DFT results

Q: What does rev-vdW-DF2 give for Sn2HfS4Se2 (P-3m1, no. 164)?
A: The unit-cell volume (9 atoms) is 214.3 Å³.

Q: What does DFT-r2SCAN give for V2PtBaO8 (P-3, no. 147)?
A: The unit-cell volume (12 atoms) is 173.2 Å³ and the volume per atom is 14.43 Å³.

Q: What does PET-OMat-S+D3(BJ) (machine-learned potential) give for BiCa2I (P3m1, no. 156)?
A: The cell volume V (4 atoms) is 155.9 Å³ and the volume per atom is 38.97 Å³.

Q: What does DFT-r2SCAN give for Cu4Ag5 (I4/mmm)?
A: The unit-cell volume (Z = 2) is 267.0 Å³.